PBEsol+DMFT run on CoSi in Pnma, biaxial ε∥ = +2.4%, (001) plane finished: electronic heat capacity coefficient = 6.130 mJ/(mol K²) [expt.: unstrained CoSi (P213): Sommerfeld coefficient 1.3 mJ/(mol K²)]